First-principles data

## ZrSnTe4 [Cmmm, orthorhombic]
PET-OMat-S (machine-learned potential) results
volume of the conventional unit cell: 427.7 Å³
number of formula units Z: 2

## MgAlTa2N5 [Cm, monoclinic]
r²SCAN results
volume of the conventional unit cell: 196.2 Å³
number of atoms in the cell: 18

## Y3LuO6 [Cm, monoclinic]
MACE-MPA-0 (machine-learned potential) results
volume of the conventional unit cell: 271.5 Å³
number of atoms in the cell: 20
volume per atom: 13.57 Å³

## Mg3Zn16AlO(OH)20F19 [P1]
r²SCAN results
volume of the conventional unit cell (80 atoms): 707.2 Å³

## BaMnCoAs2 [I-4m2, tetragonal]
GGA-PBE results
remark: doubtful
volume of the conventional unit cell: 208.4 Å³
number of atoms in the cell: 10

## TaPt [P4/nmm, tetragonal]
r²SCAN results
volume of the conventional unit cell: 66.99 Å³
number of formula units Z: 2

## Zn4SO3 [P-43m, cubic]
PET-OMAD-S (machine-learned potential) results
volume of the conventional unit cell (Z = 1): 107.0 Å³

## RhPt3 [Pmmm, orthorhombic]
PET-OMAD-S (machine-learned potential) results
volume of the conventional unit cell (Z = 1): 58.47 Å³

## In4TeSe5 [Imma, orthorhombic]
r2SCAN+rVV10 results
volume of the conventional unit cell (80 atoms): 2222 Å³

## Na3EuTi2Nb2O12 [P1, triclinic]
r²SCAN results
volume of the conventional unit cell: 230.8 Å³
number of formula units Z: 1

## Hf3Se2 [P-3m1, trigonal]
r²SCAN results
volume of the conventional unit cell: 121.4 Å³
number of formula units Z: 1

## AlGeSbO6 [P42nm, tetragonal]
r2SCAN+rVV10 results
volume of the conventional unit cell: 176.8 Å³
number of formula units Z: 2
volume per atom: 9.820 Å³